We ran rSCAN on fcc Ag and found that its unit-cell volume (4 atoms) is 68.88 Å³ and its volume per atom is 17.22 Å³. When Bi2Se2ICl in P3m1 is calculated with r2SCAN+D3(BJ), the volume of the unit cell (12 atoms) is 386.4 Å³ and the volume per atom is 32.20 Å³.